[r²SCAN] Ba2CaAu (R3m), (11-20) surface plane, 8.9-Å-thick slab: work function φ = 2.32 eV
[r²SCAN] Ti4Mo2Fe7 (R-3m), (01-12) surface plane: work function φ = 4.19 eV
[v2-sregTM] Nb2WCN2 (P-6m2), (11-20) surface plane, 8.8-Å-thick slab: work function φ = 4.34 eV
[optB88-vdW] VCo3, (0001)-oriented slab, t ≈ 14 Å, outermost Co atoms replaced with Fe (remark: doubtful): work function φ = 5.12 eV
[r²SCAN+SOC] ScHfAu4 (C2/m), (010) surface, 5.3 Å film: work function φ = 4.11 eV
[r²SCAN] Co2TaAl (Fm-3m), (110) surface plane, Co2TaAl-terminated, with Co2TaAl beneath: work function φ = 4.63 eV
[r²SCAN+SOC] Ba2Sr6Au (Fm-3m), (111) surface plane, 7.0-Å-thick slab: work function φ = 2.56 eV
[GGA-PBEsol] NbRhNi (Amm2), (010) surface, 3.6 Å film: work function φ = 4.31 eV
[r²SCAN+rVV10] Zr3In (P4/mmm), (210) surface plane: work function φ = 3.75 eV
[r²SCAN+rVV10] Ga3S (R-3m), (01-12) surface plane: work function φ = 4.04 eV
[r²SCAN+rVV10] Tb4Bi3 (I-43d), (110) surface, ending in Tb over Bi: work function φ = 3.34 eV
[r²SCAN] Ba5Sr4In4 (I4/m), (001) surface, ending in Ba5Sr4In4 over Ba5Sr4In4: work function φ = 2.64 eV